First-principles data

We ran mBEEF on InTlF6 [R-3, rhombohedral] and found that its E_form is -2.32 eV/atom.

We ran HSE06 on CaAuCuGe2 [I-4m2, tetragonal] and found that its E_form is -0.41 eV/atom.

We ran r2SCAN on U2PH2S [P-3m1, trigonal] and found that its E_form is -1.21 eV/atom.

When YAl(BO3)2 [Ibam] is calculated with r²SCAN+rVV10, the E_form is -3.15 eV/atom.

When La4Ga2O9 [P21/c, monoclinic] is calculated with r2SCAN, the E_form is -3.22 eV/atom.

We ran r2SCAN on ScMgRh2 [Fm-3m] and found that its E_form is -0.84 eV/atom.

We ran r2SCAN on NiZr2N2Se2 [R-3m] and found that its E_form is -1.44 eV/atom.

We ran r2SCAN on Ca4Au3Ge [I4/mmm, tetragonal] and found that its E_form is -0.78 eV/atom.

We ran HSE06 on LaYGaSn [Amm2, orthorhombic] and found that its E_form is -0.84 eV/atom.

We ran optB86b-vdW on Nb2ZrTaW4Si4 [Amm2, orthorhombic] (remark: doubtful: it includes the strain energy of another functional's geometry) and found that its E_form is -0.35 eV/atom.

When CoSn4 [I41/acd, tetragonal] is calculated with r2SCAN, the E_form is 0.09 eV/atom.

We ran MACE-MPA-0 (machine-learned potential) on CaLa2ZrO6 [R-3, rhombohedral] and found that its E_form is -3.48 eV/atom.

We ran r²SCAN+rVV10 on Ag2PdAuI6 [P-1] and found that its E_form is -0.17 eV/atom.

When RaSnS3 [Pnma, orthorhombic] is calculated with r²SCAN+rVV10, the E_form is -1.31 eV/atom.

When BiBrCl2 [Cm] is calculated with r²SCAN+rVV10, the E_form is -1.07 eV/atom.

We ran r²SCAN+rVV10 on Sr3Ag2Sn3 [Cmcm, orthorhombic] and found that its E_form is -0.61 eV/atom.

When Sr2TiSnO6 [Fm-3m, cubic] is calculated with LDA (remark: doubtful: it includes the strain energy of another functional's geometry), the E_form is -3.05 eV/atom.

When Au4CuGaAs [P4/mmm] is calculated with r²SCAN+SOC, the E_form is 0.03 eV/atom.

When Ca2MnN3 [C2/c] is calculated with r2SCAN, the E_form is -0.98 eV/atom.

When Tl2Cu2TeO6 [C2/m] is calculated with r2SCAN, the E_form is -0.87 eV/atom.

We ran r²SCAN-L on YRh2PtB [P4/mmm, tetragonal] and found that its E_form is -0.84 eV/atom.

We ran r2SCAN on SrP6N12H4 [Fmm2] and found that its E_form is -0.69 eV/atom.

When Ag2Au6GaSb [C2] is calculated with HSE06, the E_form is -0.03 eV/atom.

We ran r²SCAN+U+rVV10 on K2TiHF7 [P21/m, monoclinic] and found that its E_form is -3.19 eV/atom.